* YSc5N6 (C2/m, #12): r2SCAN rms vibrational amplitude of yttrium along a single axis at T = 0 K 0.032 Å, rms vibrational amplitude of scandium along a single axis at T = 0 K 0.040 Å, rms vibrational amplitude of nitrogen along a single axis at T = 0 K 0.053 Å
* Cs2MgTiTe4 (I-42m, #121): DD-r2SCANH calculated energy gap 2.78 eV